Simulation summary

| Compound | Symmetry | Method | Remark | Result |
|---|---|---|---|---|
| KSc3In3(NO2)F20 | P-1 | DFT (r2SCAN) | - | total spin moment 0.00 μB/formula unit |
| RbAg2AsS4 | I222 | r2SCAN+rVV10 | - | total magnetic moment 0.00 μB per formula unit |
| rhombohedral Zn9Cu6Mg2Ca2 | #166 | DFT (r2SCAN) | - | magnetic moment 0.00 μB per formula unit |
| tetragonal CuCo2 | #139 | WC | another spin order may be lower | magnetic moment 3.06 μB/formula unit |